intermetallic LaYCo (space group Immm, No. 71), +1.6% uniaxial strain along [100]
functional: PBEsol
density of states within about 0.2 eV of the Fermi level: 0.960 states/eV per atom
energy relative to the unstrained cell: 1.513 meV/atom
uniaxial stress, positive in tension: 1.211 GPa

Ta3Rh5 (space group Amm2), on the lattice of Mo3Rh5
functional: PBEsol
remark: doubtful: the average over energy may be far from the value at the Fermi level itself, and can even change the other way
density of states within about 0.2 eV of the Fermi level: 0.755 states/eV per atom

intermetallic Fe<sub>2</sub>IrZn (space group P4/mmm, No. 123)
functional: PBEsol
density of states within about 0.2 eV of the Fermi level: 0.666 states/eV per atom
mean Fermi velocity: 3.912 10⁵ m/s
spin polarisation near the Fermi level: -19.53 %
shear modulus (Hill average): 82.80 GPa
Young's modulus (Hill average): 219.2 GPa
elastic constant C11: 260.5 GPa

tetragonal KZn₄Sb₃ (space group P4/mmm, #123)
functional: HSE06
density of states within about 0.2 eV of the Fermi level: 0.078 states/eV per atom
shear modulus (Hill average): 8.44 GPa
Young's modulus (Hill average): 22.94 GPa
elastic constant C11: 61.28 GPa
elastic constant C12: 16.12 GPa
elastic constant C13: 13.64 GPa

intermetallic RhNiCu<sub>3</sub>Al<sub>5</sub> (space group P4mm, No. 99), -1% biaxial strain in the (100) plane
functional: HSE06
density of states within about 0.2 eV of the Fermi level: 0.213 states/eV per atom
energy relative to the unstrained cell: 0.141 meV/atom
mean in-plane stress, positive in tension: -1.020 GPa

intermetallic ScAg<sub>2</sub>Zn<sub>3</sub> (space group P6/mmm, No. 191), on the lattice of ScPd2Zn3
functional: r²SCAN
density of states within about 0.2 eV of the Fermi level: 0.427 states/eV per atom
Drude plasma energy (mean over directions): 5.119 eV
Drude plasma energy (in the basal plane): 4.432 eV
Drude plasma energy (along c): 6.272 eV
resistivity times mean free path, ρλ (mean over directions): 12.94 10⁻¹⁶ Ω m²
resistivity times mean free path, ρλ (in the basal plane): 15.30 10⁻¹⁶ Ω m²

Cd4TeSe3 (space group Pm-3m)
functional: WC
density of states within about 0.2 eV of the Fermi level: 0.321 states/eV per atom

(11-20)-oriented TaWCN surface (space group P-6m2, No. 187), 5.8 Å film
functional: HISS
density of states within about 0.2 eV of the Fermi level: 0.328 states/eV per atom